DFT results

Calculations on Ho on Na's site in Na3AgO2 (Ibam) (site 4a at 0 0 0.25) with r2SCAN with HSE06 band edges (remark: further charges may be stable; 4f levels left out) yield a transition level above valence band (+2/+1) of 1.65 eV, a transition level below conduction band (+2/+1) of 0.63 eV and a transition level above valence band (+1/0) of 2.09 eV.

Calculations on BiTeCl (P6_3mc) with HSE06 + spin-orbit coupling yield a undoped Seebeck coefficient (600 K) of -314 μV/K and a undoped Seebeck coefficient (900 K) of -254 μV/K.

With r2SCAN + spin-orbit coupling, we obtain for L10 PdPt a spin magnetisation of 0.27 T.

Calculations on MgIrF6 (R-3) with r²SCAN yield a Curie temperature of 0.54 K, a mean field temperature of 0.85 K, a Curie Weiss temperature of 0.85 K, a magnon bandwidth of 0.93 meV, a spin wave stiffness of 1.2 meV Å² and an exchange stiffness of 0.00 pJ/m.

Calculations on C8H8K2O8Zn (C2/c) with r2SCAN+rVV10 yield an elastic constant (C44) of 2.0 GPa, an elastic constant (C55) of 15.4 GPa, an elastic constant (C66) of 7.4 GPa, an elastic constant (C15) of -7.3 GPa, an elastic constant (C25) of -7.8 GPa and an elastic constant (C35) of 4.4 GPa.

With r2SCAN+rVV10 with HSE06 band edges, we obtain for Br_I in PbIBr (Pnma) (in the growth that favours it most) a formation energy with Fermi level at valence band top (charge 0) of 0.08 eV.

With LDA, we obtain for LiZnN (F-43m) (remark: without LO-TO splitting) a top optical phonon of 506 cm-1.

Calculations on the (001) surface of stannite Cu2CdGeSe4 (I-42m) (ending in half a plane of Cu over 2 Se, from the bulk band edges) with HSE06 yield a surface ionization energy of 5.27 eV.

Calculations on AgMnF4·4H2O (P2_1/m) with r2SCAN+U+rVV10 yield a hole mass (along b) of 1.5 m_e.

With r²SCAN, we obtain for WNi2Rh3 (Cmmm) an absorption of a small sphere in water (400 to 700 nm) of 7.9 μm²/μm³ and an absorption of a small sphere in water (700 to 1350 nm) of 2.7 μm²/μm³.

With r²SCAN, we obtain for Mg2InSbO6 (R3) (remark: signs depend on the cell's orientation) a piezoelectric strain coefficient (d11) of -1.3 pC/N, a piezoelectric strain coefficient (d14) of 0.8 pC/N, a piezoelectric strain coefficient (d15) of 1.6 pC/N, a piezoelectric strain coefficient (d22) of 0.8 pC/N, a piezoelectric strain coefficient (d31) of -0.4 pC/N and a piezoelectric strain coefficient (d33) of -1.2 pC/N.

Calculations on V_Ba in Ba2SrUO6 (R-3) with r2SCAN with HSE06 band edges (remark: The perfect crystal gains by a distortion that a defect or a carrier set off in another calculation, so it is probably unstable at 0 K, and these numbers are for the undistorted form) yield a transition level above valence band (0/-1) of 0.82 eV, a transition level below conduction band (0/-1) of 3.39 eV, a transition level above valence band (-1/-2) of 0.92 eV and a transition level below conduction band (-1/-2) of 3.29 eV.

With r2SCAN+rVV10 with HSE06 band edges, we obtain for cubic Ti3InN(100) deposited on cubic AgI(100) (remark: this method failed a lab check: a barrier's change between two metals on one substrate) an electron barrier of 0.45 eV and a hole barrier of 1.83 eV.

Calculations on BaMg3C4N8 (R-3m) with TM yield a computed band gap of 2.97 eV.

Calculations on Ac2O3 (P-3m1) (-3% biaxial strain in the (0001) plane) with HSE06+BSE yield a binding energy of the lowest direct exciton of 0.491 eV and a refractive index at 589 nm with excitons of 2.183.

With r2SCAN+rVV10 with HSE06 band edges, we obtain for Dy_i in TlDySe2 (R-3m) a zero phonon line (electron capture at charge +2) of 1.17 eV, a relaxation energy (electron capture at charge +2) of 0.40 eV, a mean phonon energy (electron capture at charge +2) of 8 meV, a lower bound on the Huang Rhys factor (electron capture at charge +2) of 52.2, a classical barrier to nonradiative capture (electron capture at charge +2) of 0.37 eV and an emission peak if radiative (electron capture at charge +2) of 0.77 eV.